| Compound | Symmetry | Case | Method | Remark | Result |
|---|---|---|---|---|---|
| IrMgCa | Pnma, orthorhombic | - | DFT (r2SCAN) | - | per-atom electron population of the occupied Ir(5d) states 8.9; occupied Ir 5d band center relative to the Fermi level -1.57 eV |
| InV3O8 | P1 | - | hybrid DFT (HSE06) | - | optical dielectric constant 4.96; refractive index n 2.23; double refraction 0.186; normal-incidence reflectivity from ε_∞ 0.145; electronic polarizability α_e 20.2 Å³ per formula unit |
| film of I4/mmm Ba3In2O6(001) on Fd-3m Ge(100) | - | - | r²SCAN+rVV10 | - | shortest interatomic distance across the interface 2.00 Å; interface dipole -2.88 eV |
| Tl3AsO4 | P6_3, hexagonal | - | DFT (r2SCAN) | - | in-plane (ab) electron effective mass 0.38 m_0; conduction-band effective mass along c 0.48 m_0 |
| CaCN2 | Pnma, orthorhombic | - | DFT (r2SCAN) | - | bulk-to-shear modulus ratio 2.41; longitudinal sound velocity v_L 6.54 km s⁻¹; v_t 3.38 km s⁻¹; v_m 3.78 km s⁻¹; Θ_D 467 K; minimum lattice thermal conductivity 1.3 W/m·K |
| VMo3Se8 | P-6m2 | - | PBEsol+U | - | maximum polar LO phonon wavenumber 362 cm^-1 |
| Rh6Ca2SrP6 | Immm, orthorhombic | - | DFT (r2SCAN) | - | mean Sr Bader volume 17.4 Å^3; mean Ca Bader volume 13.1 Å^3; mean Rh Bader volume 16.9 Å^3; mean P Bader volume 18.0 Å^3 |
| RbZn2HP2O8 | P-1, triclinic | - | DFT (r2SCAN) | - | C24 -4.3 GPa; C25 3.3 GPa; C26 2.5 GPa; C34 -2.6 GPa; C35 -1.1 GPa; C36 -1.3 GPa |
| NbAg6F12 | R-3, rhombohedral | - | hybrid DFT (HSE06) | - | theoretical electronic band gap 0.00 eV |
| Pt3Pd2Nb | P2_1/m, monoclinic | - | DFT (r2SCAN) | - | mean Nb Bader volume 11.8 Å^3; mean Pd Bader volume 14.7 Å^3; mean Pt Bader volume 17.0 Å^3 |
| TaAlPt4 | F-43m | - | mBEEF | - | volume per atom 15.8 Å3/atom |
| IrPTe | P2_1/c, monoclinic | T = 600 K | DFT (r2SCAN) | - | lattice component of thermal conductivity (κ_l) 19 W/m·K; κ_L (isotopically pure) 20 W/m·K; lattice thermal conductivity at a crystallite size of 100 nm 11 W/m·K; lattice heat diffusivity 9.0 mm²/s; isochoric heat capacity Cv 2.08 MJ/(m³ K); heat-capacity-weighted anharmonic phonon linewidth as a percentage of frequency 0.46 |
| CuDy3GeS7 | P6_3, hexagonal | - | DFT (r2SCAN) | - | C11 134 GPa; C12 43.0 GPa; C13 56.3 GPa; C33 66.2 GPa; C44 41.1 GPa |
| TlCl | Cmcm, orthorhombic | - | r²SCAN+rVV10 | - | energy per unit area required to peel a layer from the bulk 21.1 meV/Å^2; energy per atom required to isolate a layer from the bulk 104 meV atom⁻¹; monolayer IP 5.69 eV; depth of the monolayer conduction band minimum below the vacuum level 1.81 eV |
| BiIn6 | R-3, rhombohedral | - | DFT (r2SCAN) | - | per-atom electron population of the occupied In(5s) states 1.3; occupied In 5s band center relative to the Fermi level -4.62 eV; per-atom electron population of the occupied In(5p) states 1.7; occupied In 5p band center relative to the Fermi level -3.46 eV; per-atom electron population of the occupied Bi(6s) states 1.8; occupied Bi 6s band center relative to the Fermi level -10.69 eV |
| VAlGd3S7 | P6_3, hexagonal | T = 600 K | DFT (r2SCAN) | - | lattice component of thermal conductivity (κ_l) 1.1 W/m·K; κ_L (isotopically pure) 1.1 W/m·K; lattice thermal conductivity at a crystallite size of 100 nm 0.89 W/m·K; lattice heat diffusivity 0.56 mm²/s; isochoric heat capacity Cv 1.92 MJ/(m³ K); heat-capacity-weighted anharmonic phonon linewidth as a percentage of frequency 3.5 |
| Al2GaAs3 | I-4m2, tetragonal | - | DFT (r2SCAN) | - | lowest zone-centre optic mode frequency (negative when imaginary) 78.93 cm^-1; average κ_L at 300 K 45.26 W/m·K; lattice thermal conductivity κ_⊥ (normal to c) at 300 K 49.68 W/m·K; κ_l,avg (300 K, no isotope scattering) 45.91 W/m·K |
| Rb2Ga2O7H6 | Aea2, orthorhombic | - | DFT (r2SCAN) | - | electron effective mass along [010] 0.44 m_0; effective mass of electrons along the crystallographic a axis 0.46 m_0; conduction-band effective mass along c 0.46 m_0 |
| NpCd2YO6 | R3, rhombohedral | - | r²SCAN+U | - | per-atom electron population of the occupied Y(4d) states 1.2; yttrium 4d band centre (filled states only, valence band top at zero) -3.58 eV; per-atom electron population of the occupied Cd(4d) states 9.9; cadmium 4d band centre (filled states only, valence band top at zero) -7.49 eV; per-atom electron population of the occupied Np(6d) states 1.6; neptunium 6d band centre (filled states only, valence band top at zero) -4.06 eV |
| Cu5V2O10 | P21/c | - | r²SCAN+U with independent particles and r²SCAN+U's gap | - | variation of the optical absorption onset with polarisation 0.07 eV; ion-clamped dielectric constant within the independent-particle approximation (IPA) 7.06; α(589 nm) 11.77 per μm; maximum theoretical power conversion efficiency (PCE) of a solar absorber layer 30 nm thick 9.0 % |
| GaFeMnW | F-43m, cubic | - | DFT (r2SCAN) | - | bulk-to-shear modulus ratio 1.81; longitudinal sound velocity v_L 5.09 km s⁻¹; v_t 2.87 km s⁻¹; v_m 3.19 km s⁻¹; Θ_D 402 K; minimum lattice thermal conductivity 1.1 W/m·K |
| GaNi4La2P3 | P-4m2, tetragonal | - | DFT (r2SCAN) | - | per-atom electron population of the occupied La(5d) states 2.4; per-atom electron population of the occupied La(4f) states 0.2; occupied La 4f band center relative to the Fermi level -2.10 eV; per-atom electron population of the occupied Ni(3d) states 8.9; occupied Ni 3d band center relative to the Fermi level -2.12 eV; per-atom electron population of the occupied Ga(4s) states 1.2 |
| CuBaO2 | Cmcm, orthorhombic | - | DFT (r2SCAN) | - | E(VB) − E(VB−1) in the spin channel of the valence-band maximum 0.21 eV |
| KAgO | I4/mmm | Nd on Ag's site, in the growth that favours it most | r²SCAN with HSE06 band edges | further charges may be stable | defect formation energy of the +2 charge state for E_F at the valence band edge 1.86 eV; defect formation energy of the +1 charge state for E_F at the valence band edge 3.44 eV; defect formation energy of the 0 charge state for E_F at the valence band edge 5.79 eV |